Simulation summary

r2SCAN+rVV10 predicts that Hf2InC (R-3m) has a volume of the conventional unit cell (hexagonal axes, Z = 3) of 208.7 Å³.

optB86b-vdW gives rutile ZnF2 a volume of the conventional unit cell of 70.86 Å³ and a number of formula units Z of 2.

DFT-r2SCAN predicts that TaNb4C5 (Amm2) has a cell volume of 231.7 Å³ and a number of formula units Z of 2.

PET-OMat-S (machine-learned potential) gives HfNiGeSi (Pmn21) a unit cell volume (8 atoms) of 123.8 Å³ and a volume per atom of 15.48 Å³.

vdW-DF-cx gives BiInSe3 (R3m) a unit cell volume (hexagonal axes, Z = 3) of 399.3 Å³ and a volume per atom of 26.62 Å³.

DFT-r2SCAN predicts that LiCu3TiS4 (P-43m) has a cell volume V (Z = 1) of 164.0 Å³.

DFT-r2SCAN predicts that Mg3SbAsP4 (P-43m) has a unit cell volume of 216.3 Å³, a number of formula units Z of 1 and a volume per atom of 24.03 Å³.

PET-MAD-S 1.6 (machine-learned potential) gives MgLi2SiS4 (Aem2) a cell volume (Z = 4) of 657.4 Å³.

GFN1-xTB (tight binding) predicts that Bi8Se9 (R-3m) has a volume of the conventional unit cell (hexagonal axes) of 1348 Å³ and a number of formula units Z of 3.

LAK predicts that Pd has a volume of the unit cell (4 atoms) of 65.45 Å³.

DFT-HSE06 gives YV3O9 (P21/m) a unit-cell volume (26 atoms) of 327.9 Å³ and a volume per atom of 12.61 Å³.

DFT-PBE gives GaAlSiO4 (P63) a unit cell volume (Z = 2) of 209.6 Å³.